Computed values

r2SCAN run on PdIrCa₄ (C2/c) finished: volume-normalised absorption cross-section of a small spherical particle in water over 400–700 nm = 29 μm²/μm³, volume-normalised absorption cross-section of a small spherical particle in water over 700–1350 nm = 7.8 μm²/μm³
r2SCAN run on FeCo2Ni (I-4m2) finished: volume-normalised absorption cross-section of a small spherical particle in water over 400–700 nm = 13 μm²/μm³, volume-normalised absorption cross-section of a small spherical particle in water over 700–1350 nm = 4.7 μm²/μm³
r2SCAN run on GaMnNbC (P3̄m1) finished: volume-normalised absorption cross-section of a small spherical particle in water over 400–700 nm = 11 μm²/μm³, volume-normalised absorption cross-section of a small spherical particle in water over 700–1350 nm = 4.5 μm²/μm³
r2SCAN run on Pa₂H₂SeS (P3̄m1) finished: volume-normalised absorption cross-section of a small spherical particle in water over 400–700 nm = 21 μm²/μm³, volume-normalised absorption cross-section of a small spherical particle in water over 700–1350 nm = 9.0 μm²/μm³
r2SCAN run on GaPtMg₂Ba (P4/mmm) finished: volume-normalised absorption cross-section of a small spherical particle in water over 400–700 nm = 14 μm²/μm³, volume-normalised absorption cross-section of a small spherical particle in water over 700–1350 nm = 5.2 μm²/μm³
r2SCAN run on ZnHf₆Se₂ (P6̄2m) finished: volume-normalised absorption cross-section of a small spherical particle in water over 400–700 nm = 14 μm²/μm³, volume-normalised absorption cross-section of a small spherical particle in water over 700–1350 nm = 3.6 μm²/μm³
r2SCAN run on Mg₂La₆N (Fm3̄m) finished: volume-normalised absorption cross-section of a small spherical particle in water over 400–700 nm = 28 μm²/μm³, volume-normalised absorption cross-section of a small spherical particle in water over 700–1350 nm = 5.5 μm²/μm³
r2SCAN run on InAu₂Gd (Fm3̄m) finished: volume-normalised absorption cross-section of a small spherical particle in water over 400–700 nm = 28 μm²/μm³, volume-normalised absorption cross-section of a small spherical particle in water over 700–1350 nm = 3.1 μm²/μm³